First-principles data

## Ca2NH (P-3m1, #164)
SevenNet-0+D3(BJ) (machine-learned potential) results
cell volume V: 63.57 Å³
number of atoms in the cell: 4
volume per atom: 15.89 Å³

## In4AsN3 (P-43m)
GFN1-xTB (tight binding) results
cell volume V: 155.4 Å³
number of formula units Z: 1

## Pb2BiTaO6 (P4/mmm, #123)
LDA results
cell volume V: 146.4 Å³
number of atoms in the cell: 10

## B2 RuAl
r²SCAN+D4 results
cell volume V (Z = 1): 26.32 Å³